## Mg10Si3O14(OH)4 (Pnnm)
r2SCAN meta-GGA results
elastic constant C11: 282 GPa
elastic constant C12: 69.2 GPa
elastic constant C13: 95.3 GPa
elastic constant C22: 312 GPa
elastic constant C23: 76.7 GPa
elastic constant C33: 292 GPa

## Mg3AuAl3Si2 (#189)
r2SCAN meta-GGA results
elastic constant C11: 166 GPa
elastic constant C12: 52.7 GPa
elastic constant C13: 47.0 GPa
elastic constant C33: 172 GPa
elastic constant C44: 42.9 GPa

## NiRu3As4 (#6)
r2SCAN meta-GGA results
elastic constant C11: 324 GPa
elastic constant C12: 126 GPa
elastic constant C13: 120 GPa
elastic constant C22: 260 GPa
elastic constant C23: 133 GPa
elastic constant C33: 253 GPa

## MoMnNi2P4 (#25)
r2SCAN meta-GGA results
elastic constant C44: 122 GPa
elastic constant C55: 84.0 GPa
elastic constant C66: 121 GPa

## Sc2PdCu (#123)
r2SCAN meta-GGA results
elastic constant C11: 152 GPa
elastic constant C12: 86.0 GPa
elastic constant C13: 85.0 GPa
elastic constant C33: 151 GPa
elastic constant C44: 45.5 GPa
elastic constant C66: 48.0 GPa

## GdPd2O4 (#88)
r2SCAN meta-GGA results
elastic constant C11: 228 GPa
elastic constant C12: 130 GPa
elastic constant C13: 127 GPa
elastic constant C33: 341 GPa
elastic constant C44: 63.8 GPa
elastic constant C66: 67.1 GPa

## MoRh4Pt4 (I4/mmm)
r2SCAN meta-GGA results
elastic constant C11: 478 GPa
elastic constant C12: 155 GPa
elastic constant C13: 219 GPa
elastic constant C33: 413 GPa
elastic constant C44: 167 GPa
elastic constant C66: 108 GPa

## WPt2 (#71)
r2SCAN meta-GGA results
elastic constant C44: 201 GPa
elastic constant C55: 98.9 GPa
elastic constant C66: 179 GPa

## CaAu8Bi3 (R3m)
r2SCAN meta-GGA results
elastic constant C11: 135 GPa
elastic constant C12: 88.9 GPa
elastic constant C13: 79.4 GPa
elastic constant C33: 140 GPa
elastic constant C44: 20.6 GPa
elastic constant C14: -2.8 GPa

## BaMg6Ga4 (#187)
r2SCAN meta-GGA results
elastic constant C11: 79.3 GPa
elastic constant C12: 30.5 GPa
elastic constant C13: 23.8 GPa
elastic constant C33: 101 GPa
elastic constant C44: 44.0 GPa

## Sr3IrAu (C2/m)
r2SCAN meta-GGA results
elastic constant C46: -4.4 GPa

## Zr4PdAu (#123)
r2SCAN meta-GGA results
elastic constant C11: 204 GPa
elastic constant C12: 74.4 GPa
elastic constant C13: 113 GPa
elastic constant C33: 148 GPa
elastic constant C44: 68.3 GPa
elastic constant C66: 41.0 GPa

## HP2-SiS2 (#14)
r2SCAN meta-GGA results
elastic constant C11: 41.0 GPa
elastic constant C12: 20.0 GPa
elastic constant C13: 16.5 GPa
elastic constant C22: 40.7 GPa
elastic constant C23: 20.4 GPa
elastic constant C33: 31.2 GPa

## Sr4YTe5 (I4/m)
r2SCAN+rVV10 results
elastic constant C16: 14.4 GPa

## Sc2TiNbN4 (#10)
r2SCAN meta-GGA results
elastic constant C11: 491 GPa
elastic constant C12: 139 GPa
elastic constant C13: 153 GPa
elastic constant C22: 493 GPa
elastic constant C23: 151 GPa
elastic constant C33: 486 GPa

## PtSc6Se5 (C2/m)
r2SCAN meta-GGA results
elastic constant C44: 58.6 GPa
elastic constant C55: 57.1 GPa
elastic constant C66: 49.5 GPa
elastic constant C15: -13.5 GPa
elastic constant C25: 11.4 GPa
elastic constant C35: -2.2 GPa